Ta5 W1 (#65) was studied in PBEsol (remark: without LO-TO splitting), where its highest optical phonon frequency at Γ equals 181 cm^-1.
Bi2 O6 Se1 (#68) was studied in MACE-MPA-0 (machine-learned potential) (remark: without LO-TO splitting), where its highest optical phonon frequency at Γ equals 773 cm^-1.
In2Te5 (diindium pentatelluride) (#87) (-3% biaxial strain in the (001) plane) was studied in r2SCAN (remark: without LO-TO splitting), where its highest optical phonon frequency at Γ equals 193 cm^-1.
beta-hafnium molybdate was studied in r2SCAN (remark: doubtful: the cell may not be fully relaxed; without LO-TO splitting), where its highest optical phonon frequency at Γ equals 1025 cm^-1.
Within PBEsol, Fe1 Ni1 Ti1 Zn1 (#216) (remark: without LO-TO splitting) is found to have a highest optical phonon frequency at Γ of 268 cm^-1.
Within PET-MAD-S 1.6+D3(BJ) (machine-learned potential), In1 S3 Si1 (#162) (remark: without LO-TO splitting) is found to have a highest optical phonon frequency at Γ of 611 cm^-1.
Within PBEsol, Y2LuGaO (P4/mmm) (at 15 GPa) (remark: without LO-TO splitting) is found to have a highest optical phonon frequency at Γ of 569 cm^-1.
Al3 Cu1 Rh2 (#65) was studied in r2SCAN (remark: without LO-TO splitting), where its highest optical phonon frequency at Γ equals 354 cm^-1.
alpha-Sr2V2O7 (P-1) was studied in r2SCAN (remark: without LO-TO splitting), where its highest optical phonon frequency at Γ equals 948 cm^-1.
GeC (P63/mmc) (-1.2% uniaxial strain along [0001]) was studied in GFN1-xTB (tight binding) (remark: doubtful: it relaxed to a cell whose proportions differ from the given one's by over 8%; without LO-TO splitting), where its highest optical phonon frequency at Γ equals 808 cm^-1.
Within PET-OMat-S (machine-learned potential), Cd4 Co1 (#87) (+2.25% biaxial strain in the (001) plane) (remark: without LO-TO splitting) is found to have a highest optical phonon frequency at Γ of 192 cm^-1.
Al2In2BiAsSb2 (Fmm2) was studied in MACE-MPA-0 (machine-learned potential) (remark: without LO-TO splitting), where its highest optical phonon frequency at Γ equals 289 cm^-1.
Al2 Ni1 Pd6 (#69) was studied in SevenNet-0 (machine-learned potential) (remark: doubtful: it relaxed to a cell whose proportions differ from the given one's by over 8%; without LO-TO splitting), where its highest optical phonon frequency at Γ equals 280 cm^-1.
MoPt2-type WPt2 (-1.5% uniaxial strain along [100]) was studied in PET-OMAD-S (machine-learned potential) (remark: without LO-TO splitting), where its highest optical phonon frequency at Γ equals 187 cm^-1.
Within PBEsol, Al5 Co2 Cu1 (#6) (remark: without LO-TO splitting) is found to have a highest optical phonon frequency at Γ of 490 cm^-1.
La2PbI2 (R-3m) was studied in PET-OMat-S+D3(BJ) (machine-learned potential) (remark: without LO-TO splitting), where its highest optical phonon frequency at Γ equals 138 cm^-1.
Within r2SCAN, ordered KNa0.5Li0.5ZnTe2 (#21) (remark: without LO-TO splitting) is found to have a highest optical phonon frequency at Γ of 341 cm^-1.
Co3 Cu1 In2 (#156) was studied in SevenNet-0 (machine-learned potential) (remark: without LO-TO splitting), where its highest optical phonon frequency at Γ equals 268 cm^-1.
Within PBEsol, F6 Li1 Na1 Pd1 (#149) (remark: without LO-TO splitting) is found to have a highest optical phonon frequency at Γ of 594 cm^-1.
Within HSE06, ScHfZn4 (P4/mmm) (remark: without LO-TO splitting) is found to have a highest optical phonon frequency at Γ of 223 cm^-1.
Within r2SCAN+U, Fe1 In1 O6 Te1 (#102) (remark: without LO-TO splitting) is found to have a highest optical phonon frequency at Γ of 773 cm^-1.
ordered HgS0.5Se0.5 (#25) was studied in r2SCAN (remark: without LO-TO splitting), where its highest optical phonon frequency at Γ equals 252 cm^-1.
Within r2SCAN+U, F5 Fe1 Tl2 (#123) (remark: has imaginary modes; without LO-TO splitting) is found to have a highest optical phonon frequency at Γ of 491 cm^-1.
Within PBEsol, RuCoGa2 (P4/mmm) (remark: without LO-TO splitting) is found to have a highest optical phonon frequency at Γ of 286 cm^-1.